First-principles data

## Ge1 K2 O1 S2 in C2/m
r2SCAN+rVV10 results
Vzz at the Ge nucleus: 9.81 ×10²¹ V/m²
EFG asymmetry (Ge): 0.51
absolute value of the nuclear quadrupole coupling constant of germanium: 46.5 MHz
highest Ge NQR frequency: 7.59 MHz
Vzz at the O nucleus: -9.34 ×10²¹ V/m²
EFG asymmetry (O): 0.85

## Ag3 B1 S4 in Pmn21
DFT (r2SCAN) results
λ at the reflectance dip: 490 nm
reflectance at the dip minimum: 8 %

## Al10 Os2 Yb1 in Cmcm
DFT (r2SCAN) results
remark: metallic, and in good metals electrons carry most of the heat
B/G ratio: 1.62
longitudinal speed of sound: 5.94 km s⁻¹
transverse acoustic velocity: 3.45 km s⁻¹
average elastic wave velocity vm: 3.83 km s⁻¹
characteristic Debye temperature Θ: 451 K
κph,min: 1.1 W m-1 K-1

## Ca3BN3 in P4/mmm, Ca vacancy, site 2h at 0.5 0.5 0.28, in the growth that favours it most
r2SCAN with HSE06 band edges results
formation energy at the VBM for charge state 0: 3.13 eV
formation energy at the VBM for charge state -1: 3.18 eV
formation energy at the VBM for charge state -2: 3.38 eV